Simulation summary

tetragonal La2Rh3InGe4 in P-4m2 by r²SCAN → electronic density of states at the Fermi level N(EF) 0.51 per eV per atom
tetragonal Cu2Ge in P4/nmm by r²SCAN → electronic density of states at the Fermi level N(EF) 0.34 per eV per atom